First-principles data

- Cu7Sb2S9 [C2, monoclinic]: PBE volume of the conventional unit cell 709.6 Å³, number of atoms in the cell 36, volume per atom 19.71 Å³
- Na2Ni3RuO8 [P-1, triclinic]: r2SCAN+U unit cell volume 162.4 Å³, number of formula units Z 1
- Cs2N3I [P4/mbm, tetragonal]: PBEsol volume of the unit cell 349.8 Å³, number of atoms in the cell 12, volume per atom 29.15 Å³
- BiScO4 [P2/c, monoclinic]: HSE06+D3 volume of the unit cell 146.4 Å³, number of atoms in the cell 12, volume per atom 12.20 Å³
- Bi2S2Se [C2/m]: HSE06+D3(BJ) unit cell volume 256.4 Å³, number of formula units Z 2
- SrO2 [I4/mmm]: r2SCAN volume of the unit cell (6 atoms) 83.55 Å³, volume per atom 13.92 Å³
- AuAgIn2Te4 [Fmm2, orthorhombic]: PET-OMAD-S+D3(BJ) (machine-learned potential) volume of the conventional unit cell (Z = 4) 1017 Å³
- Cu2Ga [P-3m1, trigonal]: PBEsol+D3 unit-cell volume 71.95 Å³, number of atoms in the cell 6, volume per atom 11.99 Å³
- MgZnO2 [R-3m, rhombohedral]: PBE+D3 volume of the conventional unit cell (hexagonal axes, 12 atoms) 116.5 Å³, volume per atom 9.712 Å³
- Tb2Ru2CuSi [C2/m]: r2SCAN unit cell volume 204.1 Å³, number of atoms in the cell 12
- AgRhS2 [R3m, rhombohedral]: HSE06 unit cell volume (hexagonal axes, Z = 3) 217.3 Å³
- Zr3ZnN2 [P6_3/mmc, hexagonal]: PBEsol cell volume (Z = 2) 173.8 Å³